| Crystal | Symmetry | Theory | CIELAB lightness L* | CIELAB a* | CIELAB yellow-blue coordinate b* | Chroma (C*ab) |
|---|---|---|---|---|---|---|
| BaPd2InGa | P4/nmm, no. 129 | r²SCAN | 85 | -6 | 16 | 17 |
| Zr8Rh3Cu | P4/mmm, no. 123 | r²SCAN | 81 | -1 | 3 | 3 |
| YAg2Al2 | P4/nmm, no. 129 | r²SCAN | 73 | 8 | 1 | 9 |
| La2FeCuC | P4/mmm | r²SCAN | 76 | -3 | 1 | 4 |
| Ni4PtCu15 | P4/mmm, no. 123 | r²SCAN | 83 | -2 | 2 | 3 |
| BaPd6In6 | Immm, no. 71 | r²SCAN | 82 | -2 | 4 | 5 |
| MgFe2NiC | P4/mmm, no. 123 | r²SCAN | 71 | 8 | 4 | 9 |
| Ce3Al | Pm-3m, no. 221 | r²SCAN | 85 | -2 | 5 | 5 |
| Au5Sn | P-1, no. 2 | r²SCAN | 89 | -1 | 12 | 12 |
| Y8SiBi3Te4 | R-3m | r2SCAN+rVV10 | 66 | -2 | 5 | 5 |
| Ag6In | R-3, no. 148 | r²SCAN | 94 | -3 | 16 | 16 |
| AgZn3 | Pmmn | r²SCAN | 84 | -1 | -6 | 6 |
| Sr2Ag4BiSb3 | P-4m2, no. 115 | r2SCAN+rVV10 | 68 | 0.00 | -7 | 7 |
| LaIn2Ge | P4mm, no. 99 | r²SCAN | 79 | 1 | -2 | 2 |
| Ti7GaN2 | Fm-3m, no. 225 | r²SCAN | 77 | -3 | 1 | 3 |
| Sc6Ir5Cu | Immm, no. 71 | r²SCAN | 76 | 3 | 21 | 21 |
| La4CSeS2 | P2/m, no. 10 | r2SCAN+rVV10 | 48 | 8 | -3 | 8 |
| MgMn2C | P6_3/mmc, no. 194 | r²SCAN | 74 | 2 | 3 | 4 |
| Ca5Ir2Zn5 | C2/m, no. 12 | r²SCAN | 77 | 0.00 | 3 | 3 |
| Ba2Sc2Sb2As | I4/mmm, no. 139 | r2SCAN+rVV10 | 68 | 0.00 | -3 | 3 |
| Ta3RuB7 | Cmcm | r²SCAN | 83 | -1 | 6 | 6 |
| Hf2IrGa2 | P4/mnc, no. 128 | r²SCAN | 76 | 3 | 2 | 4 |
| ZrTe2 | R-3m | r2SCAN+rVV10 | 62 | 18 | 12 | 22 |
| KNpS3 | Pm-3m, no. 221 | r2SCAN+rVV10 | 56 | 5 | -4 | 6 |
| RbGa2Bi2 | I4/mmm | r2SCAN+rVV10 | 71 | 2 | -1 | 3 |
| LaPdSn5 | P4/mmm | r²SCAN | 86 | 1 | 3 | 3 |
| Ti3Mo2Pt | P4/mmm, no. 123 | r²SCAN | 81 | 1 | 8 | 8 |
| Li2In5 | P4/mbm, no. 127 | r²SCAN | 95 | 0.00 | 0.00 | 0.00 |
| Y2Ir4CuP3 | P-4m2, no. 115 | r²SCAN | 75 | 0.00 | 1 | 1 |
| TiAu6Al2 | Fmmm | r²SCAN | 79 | 0.00 | 2 | 2 |
| Zr4O | Cmce | r²SCAN | 80 | -1 | 3 | 3 |
| NiRuZnGa | Pmmm, no. 47 | r²SCAN | 78 | -1 | 0.00 | 1 |